With LDA, we obtain for MoAu6Al (space group P4/mmm) (remark: not the ground state) a total magnetic moment of 0.86 μB/formula unit.

Calculations on Ba4 O12 Sn1 Ti3 (space group Cm, no. 8) with r²SCAN+rVV10 yield a total magnetic moment of 0.00 μB/formula unit.

With r²SCAN, we obtain for Mo3 Ni1 Si4 (space group R3, no. 146) a total magnetic moment of 0.00 μB/formula unit.

Calculations on Fe3 N4 W1 (space group Pm-3m, no. 221) with r²SCAN yield a total magnetic moment of 0.00 μB/formula unit.

With PBE, we obtain for Bi2 Br2 Nb1 (space group Immm, no. 71) a total magnetic moment of 0.00 μB/formula unit.

With r²SCAN, we obtain for Li8 Np1 Se6 (space group R-3, no. 148) a total magnetic moment of 0.00 μB/formula unit.

With PBEsol, we obtain for Ca2 O8 V3 (space group C2/m, no. 12) a total magnetic moment of 1.00 μB/formula unit.

With r²SCAN, we obtain for V3WS6 (space group P6322) a total magnetic moment of 0.00 μB/formula unit.

With r²SCAN, we obtain for In1 V6 Zn1 (space group P4/mmm, no. 123) a total magnetic moment of 0.00 μB/formula unit.

Calculations on SrRhH7 (space group C2) with LDA yield a total magnetic moment of 0.00 μB/formula unit.

With PBEsol, we obtain for VCo2Al (space group Fm-3m) a total magnetic moment of 1.99 μB/formula unit.

Calculations on ScGaAl2O6 (space group Pna21) with r²SCAN yield a total magnetic moment of 0.00 μB/formula unit.

With optB86b-vdW, we obtain for beta-tin(II) sulfide (space group Cmcm, no. 63) a total magnetic moment of 0.00 μB/formula unit.

With r²SCAN, we obtain for Ti2 V1 Zr1 (space group P4/mmm, no. 123) a total magnetic moment of 0.00 μB/formula unit.

Calculations on RuSiTe (space group P21/c) with r²SCAN+rVV10 yield a total magnetic moment of 0.00 μB/formula unit.

Calculations on Ca1 Sb2 Te4 (space group R3m, no. 160) with r²SCAN yield a total magnetic moment of 0.00 μB/formula unit.

Calculations on H6 Ru1 Sr2 (space group Fm-3m, no. 225) with PBE yield a total magnetic moment of 0.00 μB/formula unit.

Calculations on Ca2 F2 S1 (space group P-3m1, no. 164) with r²SCAN yield a total magnetic moment of 0.00 μB/formula unit.

With HSEsol, we obtain for In3 Mo1 O6 (space group R3, no. 146) a total magnetic moment of 0.00 μB/formula unit.

Calculations on F6 K1 Rb2 V1 (space group C2/m, no. 12) with r²SCAN+U yield a total magnetic moment of 2.0 μB/formula unit.

Calculations on F6 Ni1 Sn1 (space group R-3, no. 148) with LDA (remark: other calculations of this phase find no net moment) yield a total magnetic moment of 2.0 μB/formula unit.

Calculations on PbPu(BO3)2 (space group R-3) with r²SCAN yield a total magnetic moment of 4.0 μB/formula unit.

Calculations on Ba24FeSn7O40 (space group C2) with r²SCANh (remark: the magnetic order is undecided) yield a total magnetic moment of 4.00 μB/formula unit.

Calculations on Ba4Bi3NiO12 (space group Im-3m) with r²SCAN+U yield a total magnetic moment of 0.00 μB/formula unit.